r2SCAN + SOC predicts that Cd1 Se1 Te4 Zn4 (space group No. 44) has an intrinsic Seebeck coefficient at 900 K with DOS scattering of -766 μV/K.

r2SCAN + SOC predicts that Ag2SiSe3 (space group Cc) has an intrinsic Seebeck coefficient at 900 K with DOS scattering of -793 μV/K.

r2SCAN + SOC predicts that Ag3 Ta1 Te4 (space group No. 215) has an intrinsic Seebeck coefficient at 900 K with DOS scattering of 661 μV/K.

r2SCAN + SOC predicts that Hg1 P2 (space group No. 160) (remark: The undoped crystal's own electrons and holes change the coefficient by 10 μV/K or more up to 10¹⁸ per cm³ at 600 K and up to 10¹⁹ at 900 K, and the second set's often at heavier doping and lower temperature too. Those values, of which some even have their sign reversed, hang on the gap, and on giving electrons and holes the same relaxation time. r2SCAN usually makes a gap too narrow. HSE06 gives these bands a gap of 0.66 eV) has an intrinsic Seebeck coefficient at 600 K with DOS scattering of -522 μV/K and an intrinsic Seebeck coefficient at 900 K with DOS scattering of -334 μV/K.

HSE06 + SOC predicts that half-Heusler ThNiSn has an intrinsic Seebeck coefficient at 300 K with DOS scattering of 254 μV/K, an intrinsic Seebeck coefficient at 600 K with DOS scattering of 132 μV/K and an intrinsic Seebeck coefficient at 900 K with DOS scattering of 70 μV/K.

r2SCAN + SOC gives Ag1 I2 Tl1 (space group No. 140) an intrinsic Seebeck coefficient at 900 K with DOS scattering of -834 μV/K.

r2SCAN + SOC predicts that YPSe4 (space group P-1) has an intrinsic Seebeck coefficient at 900 K with DOS scattering of -651 μV/K.

HSE06 + SOC gives OsSbSe (space group P21/c) an intrinsic Seebeck coefficient at 900 K with DOS scattering of 405 μV/K.

r2SCAN + SOC gives Al2 Mg1 Se4 (space group No. 166) an intrinsic Seebeck coefficient at 900 K with DOS scattering of -919 μV/K.

r2SCAN + SOC predicts that BaP8 (space group P-1) (remark: The undoped crystal's own electrons and holes change the coefficient by 10 μV/K or more up to 10¹⁸ per cm³ at 900 K, and the second set's often at heavier doping and lower temperature too. Those values hang on the gap, and on giving electrons and holes the same relaxation time. r2SCAN usually makes a gap too narrow. HSE06 gives these bands a gap of 1.44 eV) has an intrinsic Seebeck coefficient at 600 K with DOS scattering of -232 μV/K and an intrinsic Seebeck coefficient at 900 K with DOS scattering of -115 μV/K.

r2SCAN + SOC predicts that Cu2AuSbS4 (space group I-42m) (remark: The undoped crystal's own electrons and holes change the coefficient by 10 μV/K or more up to 10²⁰ per cm³ at 300 K, up to 10²⁰ at 600 K and up to 10²¹ at 900 K, and the second set's often at heavier doping and lower temperature too. Those values hang on the overlap, and on giving electrons and holes the same relaxation time. r2SCAN can close a real gap. HSE06 gives these bands a gap of 0.34 eV) has an intrinsic Seebeck coefficient at 300 K with DOS scattering of -55 μV/K, an intrinsic Seebeck coefficient at 600 K with DOS scattering of -44 μV/K and an intrinsic Seebeck coefficient at 900 K with DOS scattering of -29 μV/K.

r2SCAN + SOC predicts that bismuth selenide (space group No. 12) (remark: The undoped crystal's own electrons and holes change the coefficient by 10 μV/K or more up to 10¹⁹ per cm³ at 600 K and up to 10²⁰ at 900 K, and the second set's often at heavier doping and lower temperature too. Those values, of which some even have their sign reversed, hang on the gap, and on giving electrons and holes the same relaxation time. r2SCAN usually makes a gap too narrow. HSE06 gives these bands a gap of 0.57 eV) has an intrinsic Seebeck coefficient at 300 K with DOS scattering of -637 μV/K, an intrinsic Seebeck coefficient at 600 K with DOS scattering of -342 μV/K and an intrinsic Seebeck coefficient at 900 K with DOS scattering of -235 μV/K.

HSE06 + SOC predicts that HfOs (space group Pm-3m) has an intrinsic Seebeck coefficient at 300 K with DOS scattering of 3 μV/K, an intrinsic Seebeck coefficient at 600 K with DOS scattering of 6 μV/K and an intrinsic Seebeck coefficient at 900 K with DOS scattering of 9 μV/K.

HSE06 + SOC gives Ba3 P4 (space group No. 43) an intrinsic Seebeck coefficient at 600 K with DOS scattering of -266 μV/K and an intrinsic Seebeck coefficient at 900 K with DOS scattering of -340 μV/K.

HSE06 + SOC predicts that As2 Mg1 Zn2 (space group No. 164) has an intrinsic Seebeck coefficient at 300 K with DOS scattering of -703 μV/K, an intrinsic Seebeck coefficient at 600 K with DOS scattering of -421 μV/K and an intrinsic Seebeck coefficient at 900 K with DOS scattering of -307 μV/K.

HSE06 + SOC gives As1 Be2 Ge2 P3 (space group No. 5) an intrinsic Seebeck coefficient at 900 K with DOS scattering of 12 μV/K.